DFT results

HSE06 hybrid DFT gives Tl-2212 (I4/mmm, tetragonal) a minimum electron effective mass m*e,min over all directions of 1.2 m_e, a maximum electron effective mass m*e,max over all directions of 2.7 m_e, a density-of-states mass of conduction electrons of 1.2 m_e, an effective density of states in the conduction band at 300 K of 3.5e+19 cm⁻³, a mh of 0.65 m_e and a mh* in the lightest direction of 0.43 m_e.